Cd2ZnS2Se (P3m1) was studied in SevenNet-0 (machine-learned potential), where its unit cell volume equals 151.9 Å³ and its number of atoms in the cell equals 6.

C3 Si2 Ti1 (P3m1) was studied in rev-vdW-DF2, where its volume of the unit cell equals 65.34 Å³ and its number of atoms in the cell equals 6.

Ag1 Ce1 Sb2 (P4/nmm) was studied in DFT (PBE), where its unit-cell volume equals 204.5 Å³ and its number of formula units Z equals 2.

Co2WSi3 (P-4m2) was studied in PET-OMat-S (machine-learned potential), where its unit cell volume equals 82.01 Å³, its number of formula units Z equals 1 and its volume per atom equals 13.67 Å³.

Ir1 La1 Si3 (I4mm) was studied in DFT (LDA), where its unit cell volume equals 174.7 Å³, its number of formula units Z equals 2 and its volume per atom equals 17.47 Å³.

ordered Zn0.25Cd0.75S0.25Te0.75 (P3m1) was studied in MACE-MPA-0 (machine-learned potential), where its unit cell volume (8 atoms) equals 260.9 Å³ and its volume per atom equals 32.61 Å³.

Within DFT (r2SCAN), Cd1 Mg1 Se3 Te1 Zn2 (Pm) is found to have a cell volume of 425.7 Å³ and a number of formula units Z of 2.

Ca1 S2 Y1 (R-3m) was studied in DFT (r2SCAN), where its unit cell volume (hexagonal axes, 12 atoms) equals 262.4 Å³.

rutile MoO2 (P4_2/mnm) was studied in hybrid DFT (HSE06), where its cell volume V (Z = 2) equals 66.60 Å³.

Bi2 La1 O2 Ti2 (P4/nmm) was studied in r²SCAN+rVV10, where its unit-cell volume equals 291.3 Å³ and its number of atoms in the cell equals 14.

Within PET-OMAD-S (machine-learned potential), N2 Nb1 Ti1 (P4/mmm) is found to have a unit cell volume (Z = 1) of 39.88 Å³ and a volume per atom of 9.970 Å³.

In2 Te5 (I4/m) was studied in DFT (PBEsol), where its volume of the conventional unit cell equals 465.1 Å³ and its number of atoms in the cell equals 14.

Within DFT (r2SCAN), As2 Ba1 Cr2 (I4/mmm) is found to have a cell volume V (10 atoms) of 226.1 Å³.

La5 N8 Zr3 (R-3m) was studied in DFT (r2SCAN), where its unit-cell volume (hexagonal axes) equals 746.9 Å³ and its number of formula units Z equals 3.

Na2 O3 V1 (Cmc2_1) was studied in DFT (r2SCAN), where its volume of the conventional unit cell (24 atoms) equals 330.5 Å³ and its volume per atom equals 13.77 Å³.

As2 Ga1 In1 O1 Rb2 (Cm) was studied in DFT (PBEsol), where its unit cell volume (14 atoms) equals 358.2 Å³.

Within r²SCAN+D3(BJ), Ti2ZnGe3 (Amm2) is found to have a conventional cell volume of 184.3 Å³ and a number of atoms in the cell of 12.

Cr1 Fe1 La1 O6 (P312) was studied in DFT (r2SCAN), where its volume of the conventional unit cell equals 109.2 Å³, its number of formula units Z equals 1 and its volume per atom equals 12.13 Å³.

Fe1 O6 Rb2 Ru1 (R3m) was studied in hybrid DFT (HSE06), where its cell volume (hexagonal axes) equals 445.1 Å³, its number of atoms in the cell equals 30 and its volume per atom equals 14.84 Å³.

Within vdW-DF-C09, ZnO (P4/mmm) (remark: doubtful: it relaxed to a cell whose proportions differ from the given one's by over 8%) is found to have a volume of the conventional unit cell (2 atoms) of 24.95 Å³.

Within PET-MAD-S 1.6 (machine-learned potential), RuPtAl2 (P4/mmm) is found to have a cell volume of 54.77 Å³ and a number of formula units Z of 1.

Within rev-vdW-DF2, Au1 Mg4 Pd1 Pt2 (R-3m) (remark: doubtful: the cell isn't fully relaxed) is found to have a unit cell volume (hexagonal axes) of 392.3 Å³ and a number of formula units Z of 3.

Within DFT (r2SCAN), Li4 S6 Si1 Sn1 (P1) is found to have a volume of the conventional unit cell of 248.9 Å³ and a number of formula units Z of 1.

ordered RbK0.5Na0.5O (Ibam) was studied in r²SCAN+rVV10, where its cell volume equals 473.5 Å³ and its number of atoms in the cell equals 24.